First-principles data

formula & space group & method & remark & result \\
\hline
Ga4PSb3 & #38 & GGA-PBE & - & unit cell volume 442.0 Å³; number of formula units Z 2; volume per atom 27.62 Å³ \\
TiOF2 & P-6m2 & r2SCAN meta-GGA & - & unit cell volume (12 atoms) 181.7 Å³ \\
Pt2BeAg & #225 & r2SCAN meta-GGA & - & unit cell volume 227.6 Å³; number of formula units Z 4 \\
Sr2SiF8 & #12 & HSE06 hybrid DFT & - & unit cell volume (Z = 2) 316.1 Å³ \\
TlGa2 & #139 & r2SCAN meta-GGA & - & unit cell volume (6 atoms) 136.8 Å³ \\
NaLi5MgTe4 & #11 & optB86b-vdW & - & unit cell volume (Z = 2) 553.7 Å³ \\
BaCu2(BO3)2 & #121 & r2SCAN+U & - & unit cell volume (44 atoms) 600.6 Å³ \\
Sc2HfZnN & P4/mmm & N12 & - & unit cell volume 81.46 Å³; number of atoms in the cell 5 \\
Nb2Pd & #129 & GGA-PBEsol & - & unit cell volume (Z = 2) 99.51 Å³; volume per atom 16.58 Å³ \\
CoCu2Al4 & #12 & EAM (force field) & doubtful: it relaxed to a cell whose proportions differ from the given one's by over 8% & unit cell volume (14 atoms) 204.3 Å³; volume per atom 14.59 Å³ \\
wurtzite indium phosphide & - & GGA-PBEsol & - & unit cell volume (4 atoms) 103.4 Å³; volume per atom 25.85 Å³ \\
Na4I3Cl & #221 & PET-MAD-S 1.6+D3(BJ) (machine-learned potential) & - & unit cell volume 238.3 Å³; number of formula units Z 1; volume per atom 29.79 Å³ \\
Ba3Pd6Sb2As & #164 & r2SCAN+rVV10 & - & unit cell volume 308.3 Å³; number of formula units Z 1; volume per atom 25.69 Å³ \\
HfMoSe3Te & P3m1 & optB88-vdW & - & unit cell volume 148.6 Å³; number of formula units Z 1 \\
ordered GeS1.75Se0.25 & #160 & SevenNet-l3i5 (machine-learned potential) & - & unit cell volume (hexagonal axes) 738.7 Å³; number of atoms in the cell 36 \\
antiperovskite Mg3NSb & - & PET-MAD-S 1.6 (machine-learned potential) & - & unit cell volume (Z = 1) 81.67 Å³; volume per atom 16.33 Å³ \\